## Be4VC3 (space group P63/mmc)
r2SCAN meta-GGA results
unit cell volume: 116.8 Å³
number of formula units Z: 2

## Rb2Na3C2N7 (space group Fmmm)
r2SCAN meta-GGA results
volume of the unit cell: 838.9 Å³
number of formula units Z: 4